According to lab measurements, Mo0.240Re0.204Ru0.299Pd0.117Pt0.140 (hcp) has a Sommerfeld coefficient of 2.77 mJ/(mol K²).
According to lab measurements, Th has a Sommerfeld coefficient of 4.28 mJ/(mol K²).
According to lab measurements, Mo6Se8 (Chevrel) has a Sommerfeld coefficient of 44 mJ/(mol K²).
According to lab measurements, NpPd2Sn has a Sommerfeld coefficient of 400 mJ/(mol K²).